Calculated properties

dilithium tungstate-IV by r2SCAN+rVV10 -> magnetization M 0.00 Bohr magnetons per atom
Li₆Zr₄S₁₁ [No. 12] by r²SCAN -> density ρ 3.20 g/cm³, E_hull (compound itself excluded from the hull) 23 meV/atom, cohesive energy of the solid 4.80 eV atom⁻¹